Q: What does PBEsol give for SiGe in P-3m1, No. 164?
A: The unit-cell volume (4 atoms) is 85.13 Å³.

Task: estimate the SevenNet-l3i5 (machine-learned potential) result for Li6CSe in P-6m2.
Answer: volume of the conventional unit cell 112.0 Å³ and number of formula units Z 1

Q: What does r2SCAN+rVV10 give for RbMnH3 in P63/mmc, No. 194?
A: The unit cell volume (Z = 4) is 280.6 Å³.

Q: What does r2SCAN+rVV10 give for NH3 in P63/mmc, No. 194?
A: The unit cell volume is 78.48 Å³ and the number of atoms in the cell is 8.

Q: What does r2SCAN give for WAu4 in I4/m, No. 87?
A: The conventional cell volume is 170.4 Å³ and the number of formula units Z is 2.

Task: estimate the PET-OMat-S (machine-learned potential) result for BaPb2 in P6/mmm, No. 191.
Answer: conventional cell volume (Z = 1) 121.5 Å³ and volume per atom 40.50 Å³

Task: estimate the PET-OMAD-S (machine-learned potential) result for CsRb3I8 in Cm.
Answer: unit cell volume 1213 Å³ and number of formula units Z 2

Task: estimate the r2SCAN result for FeCo2Al3 in I4/mmm, No. 139.
Answer: volume of the unit cell 271.6 Å³ and number of formula units Z 4

Q: What does PBEsol give for Zr2Zn2Sn in Cmmm, No. 65?
A: The volume of the unit cell is 183.5 Å³ and the number of atoms in the cell is 10.

Q: What does LDA give for CaC2-III in C2/m?
A: The volume of the unit cell is 180.9 Å³, the number of atoms in the cell is 12 and the volume per atom is 15.08 Å³.

Q: What does r2SCAN+rVV10 give for BaYbAsCl in R3m?
A: The unit cell volume (hexagonal axes, Z = 3) is 355.3 Å³ and the volume per atom is 29.61 Å³.

Task: estimate the PBEsol result for CaCu2Si in R-3m, No. 166.
Answer: unit cell volume (hexagonal axes) 211.7 Å³ and number of atoms in the cell 12

Task: estimate the r2SCAN+SOC result for Ag8Sn in I4/mmm, No. 139.
Answer: unit cell volume 322.4 Å³, number of formula units Z 2 and volume per atom 17.91 Å³

Q: What does r2SCAN give for MnCo3 in R-3m, No. 166?
A: The volume of the conventional unit cell (hexagonal axes) is 419.7 Å³ and the number of formula units Z is 9.

Task: estimate the PET-OMat-S (machine-learned potential) result for Li8TeSe3O16 in P2, No. 3.
Answer: unit cell volume 290.9 Å³ and number of atoms in the cell 28

Task: estimate the r2SCAN result for tetragonal BaTiO3.
Answer: unit cell volume (5 atoms) 64.75 Å³ and volume per atom 12.95 Å³

Task: estimate the PET-OMat-S (machine-learned potential) result for Nb4FeS8 in F-43m, No. 216.
Answer: volume of the unit cell 1018 Å³, number of formula units Z 4 and volume per atom 19.58 Å³

Task: estimate the r2SCAN+rVV10 result for K5AgTe3 in P-62m, No. 189.
Answer: unit cell volume 381.3 Å³ and number of atoms in the cell 9

Q: What does r2SCAN+rVV10 give for CaBr2 in C2/m, No. 12?
A: The cell volume is 606.8 Å³, the number of formula units Z is 6 and the volume per atom is 33.71 Å³.

Q: What does rev-vdW-DF2 give for WMo2Te6 in P3m1?
A: The cell volume V (9 atoms) is 230.2 Å³.

Task: estimate the PET-OMat-S (machine-learned potential) result for Fe3Co2 in Fmmm, No. 69.
Answer: unit-cell volume 227.7 Å³ and number of formula units Z 4

Q: What does r2SCAN+rVV10 give for CrTeCl in Pmmn, No. 59?
A: The conventional cell volume (6 atoms) is 146.6 Å³ and the volume per atom is 24.44 Å³.

Q: What does r2SCAN give for In5P4Sb in R3m?
A: The conventional cell volume (hexagonal axes) is 825.0 Å³, the number of atoms in the cell is 30 and the volume per atom is 27.50 Å³.

Q: What does r2SCAN give for V2Pt3 in I4/mmm, No. 139?
A: The volume of the unit cell is 144.1 Å³ and the number of atoms in the cell is 10.

Task: estimate the HISS result for Ta3Ti2W3 in Immm, No. 71.
Answer: unit cell volume (16 atoms) 268.8 Å³

Task: estimate the PET-OMAD-S (machine-learned potential) result for RbLaO2 in R-3m, No. 166.
Answer: unit-cell volume (hexagonal axes) 230.5 Å³, number of formula units Z 3 and volume per atom 19.21 Å³

Q: What does PBE give for TlAgSe in Pnma?
A: The volume of the unit cell (12 atoms) is 304.6 Å³.

Task: estimate the HISS result for MgZn3S2Se2 in R-3m, No. 166.
Answer: unit cell volume (hexagonal axes) 426.6 Å³ and number of formula units Z 3

Task: estimate the PBE result for KS3Br in R3m, No. 160.
Answer: volume of the conventional unit cell (hexagonal axes, 15 atoms) 505.0 Å³ and volume per atom 33.66 Å³

Q: What does LDA give for beta-BeO?
A: The cell volume V is 55.67 Å³, the number of atoms in the cell is 8 and the volume per atom is 6.958 Å³.

Task: estimate the MACE-MPA-0 (machine-learned potential) result for Pb2HgSe3 in Immm, No. 71.
Answer: unit-cell volume (Z = 2) 337.7 Å³

Q: What does LDA give for Al2PSb in R3m, No. 160?
A: The volume of the unit cell (hexagonal axes) is 291.1 Å³, the number of atoms in the cell is 12 and the volume per atom is 24.25 Å³.